CsCrUO₆ (P2₁/c) by r²SCAN+U => energy above hull (E_hull) 0.0 meV atom⁻¹, mass per unit volume 5.49 g cm⁻³
Sr₂Al₆O₁₁ (010) surface (Pnnm), 2 Al termination above O, from the bulk band edges by r2SCAN => surface ionisation energy 6.66 eV
La₂InTe (Cmcm) by PET-OMAD-S (machine-learned potential) => heat of formation -0.99 eV atom⁻¹
ScBr₃, Se substitutional on Br (Se_Br) in a sheet, 4.17% Se substitution by LDA (remark: doubtful) => computed maximum gap around the Fermi energy 2.054 eV
spinel ZnCr₂O₄ by r²SCAN+U => net magnetic moment μ 0.00 Bohr magnetons per atom
RbCuInF₆ (Imma) by r2SCAN => computed band gap Eg 1.19 eV
CaCo₂ (Fd3̄m) by r2SCAN => dNN(Co–Co) 2.55 angstrom, Ca–Co nearest-neighbor distance 2.99 angstrom
Sr₂PtAlO₆ (R3̄m) by r2SCAN => magnitude of ms(Pt) with SOC 0.01 μ_B, magnitude of ms(O) with SOC 0.00 μ_B, net spin magnetic moment including spin–orbit interaction 0.02 μB per formula unit